DFT results

formula & symmetry & method & conventional cell volume (hexagonal axes) [Å³] & number of atoms in the cell \\
\hline
CdZn$_3$O$_4$ & R-3m & WC & 249.0 & 24 \\